{"formula": "Cu2SiTe3", "sg": "Cc", "xc": "r²SCAN+rVV10 and r²SCAN", "Tr(ε∞)/3": 14.43}
{"formula": "skutterudite cobalt triantimonide", "xc": "DFT-r2SCAN", "Tr(ε∞)/3": 26.54, "experiment": "electronic permittivity = 25 (skutterudite, approximate value)"}
{"formula": "alpha-GeTe", "sg": "R3m", "xc": "r²SCAN+rVV10 and r²SCAN", "Tr(ε∞)/3": 37.41, "experiment": "electronic permittivity = 36 (295 K)"}
{"formula": "Bi12RuO20 (bismuth ruthenium oxide)", "sg": "I23", "xc": "DFT-r2SCAN", "Tr(ε∞)/3": 6.44}
{"formula": "Bi2Te3 (bismuth(III) telluride)", "sg": "R3m", "xc": "r²SCAN+rVV10 and r²SCAN", "Tr(ε∞)/3": 18.95, "experiment": "Bi2Te3 (phase not stated): electronic permittivity = 85 (in the basal plane, 15 K, infrared reflectance)"}
{"formula": "MgCN2 (magnesium cyanamide)", "sg": "R-3m", "xc": "DFT-r2SCAN", "Tr(ε∞)/3": 3.20, "average static dielectric constant": 8.0, "average polar optical phonon (POP) energy [meV]": 72, "average phonon energy [meV]": 74}
{"formula": "Al3BN4", "sg": "Cm", "xc": "DFT-r2SCAN", "Tr(ε∞)/3": 4.46}
{"formula": "AgInP2Se6", "sg": "P-31c", "xc": "DFT-r2SCAN", "Tr(ε∞)/3": 7.90, "average static dielectric constant": 12.8, "average polar optical phonon (POP) energy [meV]": 18, "average phonon energy [meV]": 21}